Simulation summary

compound & method & remark & result \\
\hline
Fddd SrN6(011) on Pnma Sb2Se3(100) & r2SCAN+rVV10 with HSE06 band edges & - & VBO (SrN6 relative to Sb2Se3) -1.85 eV; CBO (SrN6 relative to Sb2Se3) 1.72 eV \\
hexagonal K3P(10-10)/cubic InP(110) stack & r2SCAN+rVV10 with HSE06 band edges & - & VBO (K3P relative to InP) 1.06 eV; CBO (K3P relative to InP) 0.549 eV \\
cubic KCl(100)/hexagonal CdSe(10-10) stack & r2SCAN+rVV10 with HSE06 band edges & - & VBO (KCl relative to CdSe) -2.07 eV; CBO (KCl relative to CdSe) 3.07 eV \\
cubic PrN(100)/hexagonal AlN(10-10) stack, lattice match 2 & r2SCAN+rVV10 with HSE06 band edges & 4f levels left out & VBO (PrN relative to AlN) 1.89 eV; CBO (PrN relative to AlN) -3.34 eV \\